crystal, space group, theory, remark, Curie Weiss temperature [K]
Cu3Gd3Sb4, I-43d, r2SCAN, -, -44
MnP2O7, P-1, r2SCAN+U, "Some of its fitted couplings may be false, so none of these values can be relied on", -8.4
Pt2RhV, Amm2, r2SCAN, -, 187
TlPbMnCl5, C2/c, r2SCAN+U+rVV10, -, -3.9
olivine FeMnSiO4, -, r2SCAN+U, -, -109
SrZnVP2O8, P-1, r2SCAN+U, -, -242
LiVO5As, Pnma, r2SCAN+U, -, -8.8
γ-WFe2O6, -, r2SCAN, -, -629
FrCoCl3, P63/mmc, r2SCAN+U+rVV10, -, -33
In2Ti2Mg, P4/mbm, r2SCAN, "The state that began with all its spins parallel has moments of quite other sizes, and lies 54 meV per spin above this order in r2SCAN, which is far less than in the model. So its spins don't follow the model, and none of these values can be relied on", -651
K2Co(H2P2O7)2·2H2O, P-1, r2SCAN+U, -, -0.39
SnV2Nb, Ama2, r2SCAN, -, -469
ScYGdSbO7, Imma, r2SCAN, -, -5.8
TiPbKCl6, Cc, r2SCAN+U+rVV10, -, 0.41
Fe3Cs6Br14, P1, r2SCAN+U+rVV10, -, -0.72
MoMnSr2O6, P1, r2SCAN+U, -, -9.6
A15 Cr3Si, -, r2SCAN, "With all its spins parallel, the crystal lies 8.0 meV per spin above this order in r2SCAN, which is far less than in the model. So its spins don't follow the model, and none of these values can be relied on", -1380